Calculated properties

## HfSe2(0001)/YPtSb(110) stack
r2SCAN+rVV10 with HSE06 band edges results
valence band discontinuity ΔEv (positive if higher in HfSe2): -1.00 eV
conduction band discontinuity ΔEc (positive if higher in HfSe2): -0.65 eV

## SrGeO3(11-1)/BiOF(001) stack
r2SCAN+rVV10 with HSE06 band edges results
valence band discontinuity ΔEv (positive if higher in SrGeO3): -0.604 eV
conduction band discontinuity ΔEc (positive if higher in SrGeO3): 0.462 eV

## LaNbO4(22-1)/Si(111) stack
r2SCAN+rVV10 with HSE06 band edges results
valence band discontinuity ΔEv (positive if higher in LaNbO4): -3.98 eV
conduction band discontinuity ΔEc (positive if higher in LaNbO4): 0.167 eV

## C2/m Al2O3(100) on P42/mnm MgF2(100)
r2SCAN+rVV10 with HSE06 band edges results
valence band discontinuity ΔEv (positive if higher in Al2O3): 2.73 eV
conduction band discontinuity ΔEc (positive if higher in Al2O3): -0.27 eV

## NaBr(100)/Sm2O2S(01-11) stack
r2SCAN+rVV10 with HSE06 band edges results
remark: 4f levels left out
valence band discontinuity ΔEv (positive if higher in NaBr): -1.19 eV
conduction band discontinuity ΔEc (positive if higher in NaBr): 0.22 eV

## MgF2(100)/ZnCO3(10-14) stack
r2SCAN+rVV10 with HSE06 band edges results
valence band discontinuity ΔEv (positive if higher in MgF2): -2.97 eV
conduction band discontinuity ΔEc (positive if higher in MgF2): 0.82 eV

## NaF(100)/GaAs(110) stack
r2SCAN+rVV10 with HSE06 band edges results
valence band discontinuity ΔEv (positive if higher in NaF): -4.95 eV
conduction band discontinuity ΔEc (positive if higher in NaF): 2.58 eV

## R3m InSe(0001) on Fd-3m Si(110), fit 3
r2SCAN+rVV10 with HSE06 band edges results
valence band discontinuity ΔEv (positive if higher in InSe): 0.373 eV
conduction band discontinuity ΔEc (positive if higher in InSe): 0.381 eV